DFT results

formula  space group  theory  result
LaLuO3  R-3  DFT (PBEsol)  unit cell volume (hexagonal axes) 455.5 Å³; number of formula units Z 6; volume per atom 15.18 Å³
PbHgZnSe3  P3m1, No. 156  HSE06 hybrid DFT  unit cell volume 181.7 Å³; number of formula units Z 1
B8P6SbAs  Amm2  DFT (PBEsol)  unit cell volume (32 atoms) 399.1 Å³; volume per atom 12.47 Å³
VTaC2  R-3m, No. 166  DFT (PBEsol)  unit cell volume (hexagonal axes, Z = 3) 119.4 Å³
Ni2RuPt  P4/mmm, No. 123  r2SCAN meta-GGA  unit cell volume 51.80 Å³; number of atoms in the cell 4; volume per atom 12.95 Å³
Ti2Cr2N3  I4/mmm  DFT (PBEsol)  unit cell volume (14 atoms) 132.1 Å³
AgBi2F8  C2/m  DFT (PBEsol)  unit cell volume (22 atoms) 297.9 Å³; volume per atom 13.54 Å³
InAl3Sb4  P3m1, No. 156  DFT (PBEsol)  unit cell volume 243.5 Å³; number of formula units Z 1; volume per atom 30.44 Å³
ScGa2  P6/mmm, No. 191  PET-OMAD-S (machine-learned potential)  unit cell volume 51.18 Å³; number of formula units Z 1
KNaTiF6  P4/nmm, No. 129  r2SCAN meta-GGA  unit cell volume 284.2 Å³; number of atoms in the cell 18; volume per atom 15.79 Å³
OsTeSe  Pmn21, No. 31  DFT (PBEsol)  unit cell volume (Z = 2) 123.0 Å³
Ti2MnBe  Fm-3m, No. 225  PET-OMat-S (machine-learned potential)  unit cell volume (Z = 4) 208.4 Å³
CuScSSe  Pmm2, No. 25  PET-MAD-S 1.6 (machine-learned potential)  unit cell volume 89.69 Å³; number of formula units Z 1
Y3Sc2AlN6  Cm, No. 8  DFT (PBEsol)  unit cell volume (Z = 2) 297.9 Å³; volume per atom 12.41 Å³
CdI2-type HfS2  -  rev-vdW-DF2  unit cell volume (Z = 1) 66.67 Å³
SrNdPd2As2  Imm2, No. 44  DFT (PBEsol)  unit cell volume (24 atoms) 521.8 Å³; volume per atom 21.74 Å³